{"formula": "trigonal Bi3O3S", "sg": "P-31m, #162", "xc": "r2SCAN, intrinsic part, bands filled at 300 K", "spin Hall conductivity in r2SCAN [ħ/e S/cm]": -280, "spin Hall conductivity in r2SCAN with the spin along its own flow [ħ/e S/cm]": 135}